Computed values

γ′-Fe4C in Pm-3m
functional: PBEsol
total magnetic moment: 7.92 μB/formula unit

YGe3N5 in C2
functional: r²SCAN
total magnetic moment: 0.00 μB per formula unit

Fe2 Ga1 Rh5 in Pbam
functional: r²SCAN
M_tot: 9.64 μB per formula unit

nitrosonium hexafluoroarsenate in I2_13
functional: r²SCAN+rVV10
magnetic moment per formula unit: 0.00 μB